[r2SCAN] CaAsP (Pm) (remark: may be too low, without LO-TO splitting): frequency of the highest phonon mode = 366 cm⁻¹
[r2SCAN] orthorhombic Ba2SiO4 (Pnma): frequency of the highest phonon mode = 979 cm⁻¹, highest zone-center longitudinal optical phonon frequency = 979 cm⁻¹, DOS-weighted average phonon frequency ωav = 349 cm⁻¹, Debye temperature from the first moment of the phonon density of states = 670 K, maximum phonon gap width Δω_max = 290 cm⁻¹, zero-point vibrational energy (ZPVE) = 65.0 meV/atom